Calculations on SrCa$_{4}$Cu$_{2}$N$_{4}$ (space group No. 130) with r2SCAN meta-GGA yield a field gradient Vzz (N) of -2.42 ×10²¹ V/m², a field gradient's asymmetry (N) of 0.50, a quadrupole coupling size (N) of 1.20 MHz and a highest NQR line (N) of 1.05 MHz.
Calculations on Zr4CO (space group P2/m) with r2SCAN meta-GGA yield a field gradient Vzz (C) of 0.26 ×10²¹ V/m², a field gradient's asymmetry (C) of 0.52, a field gradient Vzz (O) of 1.30 ×10²¹ V/m², a field gradient's asymmetry (O) of 0.57, a quadrupole coupling size (O) of 0.804 MHz and a highest NQR line (O) of 0.228 MHz.
Calculations on TaW (space group No. 11) with r2SCAN meta-GGA yield a field gradient Vzz (Ta) of 4.63 ×10²¹ V/m², a field gradient's asymmetry (Ta) of 1, a quadrupole coupling size (Ta) of 355 MHz, a highest NQR line (Ta) of 67.9 MHz, a field gradient Vzz (W) of 3.79 ×10²¹ V/m² and a field gradient's asymmetry (W) of 0.56.
Calculations on Y$_{4}$AuGa$_{12}$ (space group No. 229) with r2SCAN meta-GGA yield a field gradient Vzz (Y) of 5.45 ×10²¹ V/m², a field gradient's asymmetry (Y) of 0.00 and a field gradient Vzz (Au) of 0.00 ×10²¹ V/m².